According to CHGNet 0.3.0 (machine-learned potential), chalcopyrite CuInTe2 (+3.6% shear strain between [110] and [001]) has a minimum optical phonon frequency ω_min at the Γ point (imaginary modes negative) of 18.98 cm^-1.
According to MACE-MPA-0 (machine-learned potential), MnNi5 (space group Cmmm, no. 65) (+1.12% shear strain between [100] and [010]) has a minimum optical phonon frequency ω_min at the Γ point (imaginary modes negative) of 159.3 cm^-1.
According to HSE06+D3, InGa3Te3Se (space group P3m1, no. 156) has a minimum optical phonon frequency ω_min at the Γ point (imaginary modes negative) of 12.13 cm^-1.
At the DFT-PBEsol level, V2ZrN (space group Cmmm) shows a minimum optical phonon frequency ω_min at the Γ point (imaginary modes negative) of 164.8 cm^-1.
At the DFT-r2SCAN level, Sr2HfZrO6 (space group Pm, no. 6) shows a minimum optical phonon frequency ω_min at the Γ point (imaginary modes negative) of 51.01 cm^-1.
At the rVV10 level, ZrTi2SnS8 (space group P2/m) (+1.5% biaxial strain in the (001) plane, other dimensions held) shows a minimum optical phonon frequency ω_min at the Γ point (imaginary modes negative) of -116.8 cm^-1.
According to PET-OMat-S (machine-learned potential), Ga2Al5As5Bi2 (space group R3m, no. 160) has a minimum optical phonon frequency ω_min at the Γ point (imaginary modes negative) of 22.64 cm^-1.
According to DFT-r2SCAN, Cu3Ag (space group Cmmm, no. 65) has a minimum optical phonon frequency ω_min at the Γ point (imaginary modes negative) of 68.37 cm^-1.
According to r2SCAN+rVV10, Zr3STe5 (space group P3m1) has a minimum optical phonon frequency ω_min at the Γ point (imaginary modes negative) of 19.99 cm^-1.
According to MACE-MPA-0 (machine-learned potential), NiAs-type IrSb (+3.6% uniaxial strain along [1-100]) has a minimum optical phonon frequency ω_min at the Γ point (imaginary modes negative) of 65.28 cm^-1.
According to DFT-r2SCAN, SnB2TiS6 (space group R-3, no. 148) has a minimum optical phonon frequency ω_min at the Γ point (imaginary modes negative) of 45.78 cm^-1.
At the DFT-PBEsol level, RbLi2TeF (space group P4/mmm, no. 123) shows a minimum optical phonon frequency ω_min at the Γ point (imaginary modes negative) of -253.5 cm^-1.
According to PET-OMAD-S (machine-learned potential), Nb2Se3 (space group P2_1/m, no. 11) has a minimum optical phonon frequency ω_min at the Γ point (imaginary modes negative) of 81.98 cm^-1.
According to PET-OMAD-S (machine-learned potential), MgBeGe2As4 (space group I-4, no. 82) (on the lattice of MgBeSn2As4) has a minimum optical phonon frequency ω_min at the Γ point (imaginary modes negative) of 85.68 cm^-1.
According to DFT-PBEsol, La3AuS6 (space group P-1, no. 2) (-3.6% biaxial strain in the (001) plane, other dimensions held) has a minimum optical phonon frequency ω_min at the Γ point (imaginary modes negative) of 41.18 cm^-1.
According to HISS, Fr2BaCl4 (space group I4/mmm, no. 139) has a minimum optical phonon frequency ω_min at the Γ point (imaginary modes negative) of -35.80 cm^-1.